Simulation summary

## Bi3 La1 Te6 in P21/m
r²SCAN+rVV10 results
unit cell volume: 712.4 Å³
number of atoms in the cell: 20

## AlB2-type ZrB2 in P6/mmm
optB88-vdW results
unit cell volume: 30.99 Å³
number of formula units Z: 1
volume per atom: 10.33 Å³

## Mg2 Pd8 V1 in C2/m
DFT (r2SCAN) results
unit cell volume: 331.8 Å³
number of atoms in the cell: 22
volume per atom: 15.08 Å³

## Al1 Co2 O4 in Imma
r²SCAN+U results
unit cell volume: 265.4 Å³
number of atoms in the cell: 28

## Co4 Mg1 Y2 Zn1 in Pmm2
DFT (r2SCAN) results
unit cell volume (8 atoms): 138.0 Å³
volume per atom: 17.25 Å³

## Ba1 Mg1 Te2 in R-3m
DFT (PBEsol) results
unit cell volume (hexagonal axes): 398.3 Å³
number of atoms in the cell: 12

## Ge2 Ni1 Pd1 in P21/m
DFT (r2SCAN) results
unit cell volume: 117.9 Å³
number of atoms in the cell: 8
volume per atom: 14.74 Å³

## LiNb3O8 (lithium triniobate) in C2/c
hybrid DFT (HSE06) results
unit cell volume (Z = 4): 549.9 Å³

## Ag2 Li1 O4 P1 in I-4
vdW-DF3-opt1 results
unit cell volume: 194.6 Å³
number of atoms in the cell: 16

## Sr4Pt2Cd6Al5Ga3 in Fmm2
PET-MAD-S 1.6 (machine-learned potential) results
unit cell volume: 1822 Å³
number of formula units Z: 4
volume per atom: 22.78 Å³

## Br6 Ga1 Nb1 in R-3
DFT (PBEsol) results
unit cell volume (hexagonal axes): 706.1 Å³
number of atoms in the cell: 24

## Ga2 S1 Si1 in I-42d
TM results
unit cell volume (16 atoms): 340.7 Å³

## LiTcO4 (lithium pertechnetate) in Cmcm
DFT (PBE) results
unit cell volume (Z = 4): 344.9 Å³
volume per atom: 14.37 Å³

## C2 Hf1 Si1 in P63mc
DFT (PBEsol) results
unit cell volume (Z = 2): 103.8 Å³

## YZn12 in I4/mmm
DFT (PBE) results
unit cell volume (26 atoms): 409.0 Å³
volume per atom: 15.73 Å³

## Ge1 Hf4 Sn3 in P-43m
hybrid DFT (HSE06) results
unit cell volume: 266.4 Å³
number of formula units Z: 1

## SiGe in Fmmm
hybrid DFT (HSE06) results
unit cell volume: 362.5 Å³
number of atoms in the cell: 16

## Sn (elemental tin) in P63/mmc
GFN1-xTB (tight binding) results
unit cell volume: 275.8 Å³
number of atoms in the cell: 8

## Al1 Cd1 O4 Rh1 in P4122
DFT (r2SCAN) results
unit cell volume: 313.9 Å³
number of formula units Z: 4

## Ag1 Au1 Bi2 Sr2 in P-6m2
r²SCAN+rVV10 results
unit cell volume (6 atoms): 176.5 Å³

## P4 Ti1 in C2/m
PET-OMat-S (machine-learned potential) results
unit cell volume (10 atoms): 172.5 Å³

## Nb2 O8 Ti1 Zn1 in P2
hybrid DFT (HSE06) results
unit cell volume: 132.0 Å³
number of formula units Z: 1

## rutile manganous fluoride
DFT (PBEsol) results
unit cell volume (Z = 2): 78.36 Å³

## Cs1 Mg2 Rb1 Sb2 in P4mm
PET-OMAD-S (machine-learned potential) results
unit cell volume: 205.4 Å³
number of formula units Z: 1

## Cu2 Ga2 S1 Te3 in C2
r²SCAN+rVV10 results
unit cell volume: 392.5 Å³
number of atoms in the cell: 16

## Mn3Ni4Al in I4/mmm
DFT (PBEsol) results
unit cell volume: 181.1 Å³
number of atoms in the cell: 16

## Hf1 S5 Se1 Sn2 in Cm
PET-OMAD-S+D3(BJ) (machine-learned potential) results
unit cell volume: 386.1 Å³
number of formula units Z: 2

## B2 ScRu in Pm-3m
DFT (r2SCAN) results
unit cell volume: 32.75 Å³
number of formula units Z: 1
volume per atom: 16.38 Å³

## Ge1 Si5 in P3m1
GFN1-xTB (tight binding) results
unit cell volume: 133.9 Å³
number of formula units Z: 1
volume per atom: 22.32 Å³

## BiMnO3 (bismuth manganese trioxide) in C2/c
rev-vdW-DF2 results
unit cell volume: 486.4 Å³
number of formula units Z: 8

## Ca1 Hg2 O6 Te1 in R-3
DFT (r2SCAN) results
unit cell volume (hexagonal axes, Z = 3): 401.4 Å³

## Ca2 Ir1 O5 in Pnma
r²SCAN+rVV10 results
unit cell volume (32 atoms): 393.9 Å³